DFT results

Compound; Symmetry; Method; 193 nm k value of the film; Film n at 193 nm
Ca6O8V; Fm-3m, cubic; r²SCAN+U with the gap of HSE06, with independent particles; 0.27; 2.21
MgO8Si2Sr3; C2/c, monoclinic; r²SCAN with the gap of HSE06, with independent particles; 0.00; 1.95
Li3Y2AlN4; P-3m1; r²SCAN with the gap of HSE06, with independent particles; 1.01; 2.32
In2IrPr; Cmcm, orthorhombic; r²SCAN, with independent particles; 2.15; 1.35
Ba6FH12NRu2; P4/mnc, tetragonal; r²SCAN with the gap of HSE06, with independent particles; 1.38; 1.98